Simulation summary

crystal, symmetry, method, result
Ni, Pm-3n, PBEsol, unit cell volume 84.96 Å³; number of atoms in the cell 8
Ti-Hg compound TiHg, Pmma, HSE06, unit-cell volume 74.49 Å³; number of formula units Z 2; volume per atom 18.62 Å³
CdScPS, R3m, PBEsol, "volume of the unit cell (hexagonal axes, Z = 3) 300.0 Å³"
Hg2Zn2S3Se, P3m1, PBEsol, unit cell volume 184.5 Å³; number of atoms in the cell 8